## Ag₂ScGaSe₄ (I4̄)
r2SCAN+rVV10 results
mean Bader basin volume (Ag): 23.5 Å³
mean Bader basin volume (Sc): 12.7 Å³
mean Bader basin volume (Ga): 14.4 Å³
mean Bader basin volume (Se): 33.1 Å³